DFT results

Within hybrid DFT (HSE06), Li3MgTcO6 (C2) is found to have a calculated bandgap energy of 2.3 eV.